1. In2BiAs [I-42d]: r2SCAN+rVV10 T_vis (daylight, 10 nm thick film) 34 %, −ε_1/ε_2 at 1064 nm 0.00, reflectance R at λ = 1064 nm 42 %, variation of reflectance R with polarisation at 1064 nm 1 points